DFT results

HSE06 + spin-orbit coupling run on hexagonal KZnAs (space group P63/mmc, hexagonal) finished: intrinsic Seebeck coefficient at 600 K = -475 μV K⁻¹, intrinsic Seebeck coefficient at 900 K = -330 μV K⁻¹
r²SCAN+D4 run on tetragonal Lu3SeS (space group P4/nmm, tetragonal) finished: bulk elastic modulus = 83 GPa
r²SCAN+rVV10 run on C12H10Cl2N2O6 (space group P-1) finished: formation energy relative to the convex hull = 216 meV per atom, cohesive energy per atom = 5.01 eV atom⁻¹, density ρ = 1.90 g/cc
r²SCAN+rVV10 run on tetragonal Pu2SbTe (space group P4/mmm, tetragonal) finished: Vzz at the Sb nucleus = 1.21 ×10²¹ V/m², EFG asymmetry (Sb) = 0.00, modulus of the antimony nuclear quadrupole coupling e²Qq/h = 15.9 MHz, highest ν_NQR(Sb) = 4.78 MHz, Vzz at the Te nucleus = -1.55 ×10²¹ V/m², EFG asymmetry (Te) = 0.00
r²SCAN+U run on monoclinic MgV3O8 (space group P21/c, monoclinic) finished: formation energy relative to the convex hull = 3 meV per atom, density ρ = 3.40 g/cc; vs experimental value: MgV3O8 (orthorhombic): density = 3.42 g/cm³ (calculated from unit cell, X-ray)
HSE06 run on rutile SnO2 (space group P42/mnm, tetragonal), In–Nb complex (In_Sn–Nb_Sn) finished: Eb (> 0 is attractive) for Fermi energy at the valence band edge = 0.13 eV, Eb (> 0 is attractive) for Fermi energy at mid-gap = 0.70 eV, Eb (> 0 is attractive) for Fermi energy at the conduction band edge = 0.70 eV, Eb (> 0 is attractive) for neutral defects = 3.01 eV
r2SCAN run on cubic Ta2Co21B6 (space group Fm-3m, cubic) finished: density ρ = 9.71 g/cc, cohesive energy per atom = 5.43 eV atom⁻¹, electronic DOS g(EF) = 0.69 per eV per atom
r2SCAN run on tetragonal Hf2AuAl2 (space group P4/mbm, tetragonal) finished: optical reflectivity R at 450 nm = 49 %, optical reflectivity R at 550 nm = 49 %, optical reflectivity R at 633 nm = 50 %, optical reflectivity R at 650 nm = 50 %
r²SCAN+rVV10 run on TiO2–ZrO2 glass (70 mol% TiO2, 30 mol% ZrO2) (remark: a learned potential made the glass) finished: density ρ = 4.470 g/cc, modulus of elasticity in tension = 136.626 GPa, cation coordination number (mean) = 6.120, bond length (mean) = 2.018 Å, formation energy per atom (E_form) = -3.410 eV atom⁻¹
HSE06 + spin-orbit coupling run on monoclinic Si2Te3S (space group Cm, monoclinic), electrons as charge carriers finished: Seebeck coefficient (1e+18 cm⁻³ doping, 600 K) = -506 μV K⁻¹, Seebeck coefficient (1e+19 cm⁻³ doping, 600 K) = -310 μV K⁻¹, Seebeck coefficient (1e+20 cm⁻³ doping, 600 K) = -135 μV K⁻¹
r2SCAN run on tetragonal BaLaSn (space group I4/mmm, tetragonal) finished: free-carrier plasma energy without interband screening = 2.01 eV, smallest principal value of unscreened ħω_p = 0.41 eV, first (lowest) plasmon energy = 9.88 eV, opaque-surface solar absorptance α_sol = 55 %, daylight transmission at 10 nm thickness = 34 %, width of the photon-energy range with hyperbolic dispersion = 0.00 eV
r²SCAN+rVV10 run on orthorhombic PaS2I (space group Pmmn, orthorhombic) finished: rms vibrational amplitude of I in the a direction at 298 K = 0.140 Å, rms displacement of I along the b axis at 298 K = 0.150 Å, I c-axis RMS displacement at 298 K = 0.104 Å